Simulation summary

[r2SCAN with HSE06's shift] Si0.89Al0.11OxNy glass (N/(N+O) = 0.66) (remark: a learned potential made the glass): calculated Tauc bandgap E_g = 4.726 eV, refractive index n at λ = 633 nm = 1.867
[DFT (PBEsol)] L12 TiIr3, at 2 GPa: D(E) averaged from about 0.2 eV below to about 0.2 eV above E_F = 0.676 states/eV per atom, average Fermi velocity = 4.922 10⁵ m/s
[DFT (PBEsol)] Mn3Pt5 intermetallic [P2/m, monoclinic], +1% biaxial strain in the (001) plane: lattice parameter a = 5.477 Å, length of lattice vector b = 3.896 Å, unit-cell parameter c = 5.399 Å, density ρ = 16.44 g cm⁻³, mean nearest-neighbor separation = 2.674 Å, minimum first-shell coordination distance d_min of Mn = 2.657 Å
[r2SCAN+rVV10] Y5SiBi4 [I4/m, tetragonal]: spectral reflectance R(λ) at 450 nm = 37 %, spectral reflectance R(λ) at 550 nm = 33 %, spectral reflectance R(λ) at 633 nm = 34 %, spectral reflectance R(λ) at 650 nm = 34 %
[DFT (PBEsol)] Si2C3 [I-4m2], at 2.5 GPa: lowest Γ-point phonon frequency excluding acoustic modes (imaginary reported as negative) = 226.0 cm⁻¹, average κ_L at 300 K = 84.99 W/(m·K), phonon thermal conductivity perpendicular to the c-axis at 300 K = 91.90 W/(m·K), average lattice thermal conductivity of the isotopically pure crystal at 300 K = 90.48 W/(m·K)
[r2SCAN+rVV10 with HSE06 band edges] film of CdS (100) (F-43m) on InAs (100) (F-43m), coincidence cell 4: hole barrier from CdS into InAs = -1.00 eV
[DFT (r2SCAN)] CdAs2 (cadmium arsenide) [C2221, orthorhombic], (100) surface: surface formation energy = 0.39 J/m2
[DFT (r2SCAN)] Cu2Au4Ga [I4/mmm]: modulus of rigidity (G) = 25.1 GPa, tensile modulus = 70.8 GPa, Poisson ratio = 0.41, density ρ = 14.2 g cm⁻³, bulk modulus −V(∂P/∂V) = 133 GPa, universal anisotropy index (5G_V/G_R + K_V/K_R − 6) = 6.6